DFT results

HSE06+BSE predicts that strontium aluminum niobate (Sr₂AlNbO₆) (Fm3̄m, no. 225) (+1.2% uniaxial deformation along [111]) has a binding energy of the lowest direct exciton of 0.730 eV and a refractive index at 589 nm with excitons of 2.187.

G0W0+BSE predicts that ZrKCs₂OCl₅ (I4mm, no. 107) has a binding energy of the lowest direct exciton of 2.359 eV, an energy of the lowest bright exciton of 6.020 eV and a refractive index at 589 nm with excitons of 1.624.

HSE06+BSE predicts that ZrIn₂Cl₆ (R3̄, no. 148) (lattice fixed to that of In₂ZrBr₆) has a binding energy of the lowest direct exciton of 0.986 eV, an energy of the lowest bright exciton of 2.851 eV and a refractive index at 589 nm with excitons of 2.256.

G0W0+BSE predicts that YSeO₃F (P2₁/m, no. 11) (ε = +1.5% along [100], all other strain components zero) has a binding energy of the lowest direct exciton of 1.628 eV, an energy of the lowest bright exciton of 5.192 eV and a refractive index at 589 nm with excitons of 1.749.

HSE06+BSE gives M-yttrium tantalate (+2% uniaxial deformation along [100]) a binding energy of the lowest direct exciton of 0.844 eV, an energy of the lowest bright exciton of 5.474 eV and a refractive index at 589 nm with excitons of 2.154.

HSE06+BSE predicts that lutetium niobate (LuNbO₄) (P2/c, no. 13) (remark: doubtful) has a binding energy of the lowest direct exciton of 1.160 eV, an energy of the lowest bright exciton of 4.596 eV and a refractive index at 589 nm with excitons of 2.207.

HSE06+BSE gives carbon disulfide (CS₂) (P4₂/mnm, no. 136) (ε_biax = +2.25% in the (001) plane) a binding energy of the lowest direct exciton of 2.850 eV and an energy of the lowest bright exciton of 3.340 eV.

HSE06+BSE predicts that lanthanum niobate (LaNbO₄) (I4₁/amd, no. 141) (remark: doubtful) has a binding energy of the lowest direct exciton of 0.939 eV, an energy of the lowest bright exciton of 4.966 eV and a refractive index at 589 nm with excitons of 2.047. Experiment gives LaNbO4 (C2/c) a refractive index of 2.105 (at 589 nm, middle principal value).

HSE06+BSE predicts that InPO2S2 (P1) has a binding energy of the lowest direct exciton of 1.039 eV, an energy of the lowest bright exciton of 3.050 eV and a refractive index at 589 nm with excitons of 2.117.

HSE06+BSE gives HfAl₂O₅ (C2/c, no. 15) a binding energy of the lowest direct exciton of 0.819 eV and a refractive index at 589 nm with excitons of 1.974.

HSE06+BSE predicts that Na2O (Fm-3m) has a binding energy of the lowest direct exciton of 0.728 eV, an energy of the lowest bright exciton of 2.816 eV and a refractive index at 589 nm with excitons of 2.130.

HSE06+BSE gives C₄H₅N₃O₂ (P1, no. 1) (-1% uniaxial deformation along [010]) a binding energy of the lowest direct exciton of 2.661 eV and an energy of the lowest bright exciton of 2.267 eV.